crystal & symmetry & method & direct absorption edge (α = 10 μm⁻¹) [eV] & α at 589 nm (direct transitions only) [per μm] & maximum theoretical PV efficiency for a 0.5-micrometer-thick absorber (direct absorption only) [%] \\
\hline
Rb4InU3O12 & I4/mmm & r²SCAN+U shifted to the HSE06 gap & 4.34 & 0.00 & 0.1 \\
PuInF$_{6}$ & Fm-3m, No. 225 & r²SCAN shifted to the HSE06 gap & 6.76 & 0.00 & 0.2 \\